{"formula": "ordered Hf₀.₇₅Zr₀.₂₅Se₃", "sg": "Cm, monoclinic", "xc": "rVV10", "cell volume (32 atoms) [Å³]": 784.3}